Calculated properties

formula	symmetry	system	theory	γ_surf [J/m2]
(110)-oriented FeCo3Al2 surface	P4/mmm, No. 123	FeCo3Al2-terminated, with FeCo3Al2 beneath	DFT-r2SCAN	2.4